Formula  Symmetry  Method  Remark  Magnetic moment [μB/formula unit]
Fe2 Ga1 La1  P63/mmc, No. 194  HSE06  another spin order may be lower  5.01